HoDyTl2Se4 (P2/m, monoclinic)
functional: r²SCAN+rVV10
remark: 4f levels left out
E_above_hull: 0.0 meV/atom
ρ: 7.73 g/cm³
heat of formation with spin-orbit effects included: -1.572 eV atom⁻¹